{"compound": "monoclinic Eu2GaI (europium gallium iodide)", "space_group": "P21/m", "method": "r2SCAN+rVV10", "cell volume (8 atoms) [Å³]": 248.6, "volume per atom [Å³]": 31.07}
{"compound": "Mg3(O2)4", "space_group": "R-3m", "method": "r2SCAN+rVV10", "unit-cell volume (hexagonal axes, 33 atoms) [Å³]": 354.4}
{"compound": "zinc aluminate spinel", "space_group": "Fd-3m", "method": "DFT-LDA", "unit cell volume [Å³]": 516.2, "number of formula units Z": 8, "volume per atom [Å³]": 9.219}
{"compound": "ZnRh2In", "space_group": "Fm-3m", "method": "TM", "cell volume V (16 atoms) [Å³]": 236.8}
{"compound": "monoclinic Cd4SSe2Te", "space_group": "P2/m", "method": "r2SCAN meta-GGA", "volume of the unit cell (8 atoms) [Å³]": 188.9}
{"compound": "monoclinic Sr2Ni(SeO3)2Cl2", "space_group": "P21/c", "method": "r2SCAN+U", "cell volume [Å³]": 421.5, "number of formula units Z": 2, "volume per atom [Å³]": 16.21}
{"compound": "monoclinic RbTaO3", "space_group": "C2/m", "method": "r2SCAN meta-GGA", "volume of the unit cell [Å³]": 666.4, "number of atoms in the cell": 40}
{"compound": "trigonal Pd-Ga-Al compound Pd2Ga2Al", "space_group": "P-3m1", "method": "r2SCAN meta-GGA", "volume of the unit cell [Å³]": 80.10, "number of formula units Z": 1}